Simulation summary

DFT (r2SCAN) predicts that tetragonal BiAl2S4 in P4/nnc has a mean atoms-in-molecules (AIM) basin volume for Bi of 28.2 Å3, a mean atoms-in-molecules (AIM) basin volume for Al of 5.2 Å3 and a mean atoms-in-molecules (AIM) basin volume for S of 32.7 Å3. DFT (r2SCAN) predicts that NbCuZn in P21/m has a mean atoms-in-molecules (AIM) basin volume for Nb of 16.3 Å3, a mean atoms-in-molecules (AIM) basin volume for Cu of 13.3 Å3 and a mean atoms-in-molecules (AIM) basin volume for Zn of 13.8 Å3.